DFT results

PbSnTe2 [R-3m, no. 166]
functional: DFT (PBEsol)
unit-cell volume (hexagonal axes, Z = 3): 384.9 Å³

MnCoZn2 [P4/mmm]
functional: DFT (PBEsol)
unit-cell volume: 48.90 Å³
number of atoms in the cell: 4
volume per atom: 12.23 Å³

NbPSe [Immm]
functional: r²SCAN+rVV10
volume of the unit cell: 209.3 Å³
number of atoms in the cell: 12
volume per atom: 17.44 Å³

Rb2KRh2I9 [P-3m1, no. 164]
functional: vdW-DF-cx
unit-cell volume: 1043 Å³
number of atoms in the cell: 28